1. intermetallic Hf₂ZrNi₃Ga₃ (Amm2): PBEsol volume of the conventional unit cell (Z = 2) 270.2 Å³